Calculated properties

1. NiInTeO$_6$ (P4$_2$nm, no. 102), T/K = 600: r2SCAN+U lattice thermal conductivity within one 100 nm grain (a) 3.6 W/(m K), lattice thermal conductivity within one 100 nm grain (b) 3.6 W/(m K), lattice thermal conductivity within one 100 nm grain (c) 3.4 W/(m K)
2. fergusonite cerium orthoniobate, T/K = 600: r2SCAN+U lattice thermal conductivity within one 100 nm grain (a) 1.7 W/(m K), lattice thermal conductivity within one 100 nm grain (b) 1.5 W/(m K), lattice thermal conductivity within one 100 nm grain (c) 1.9 W/(m K)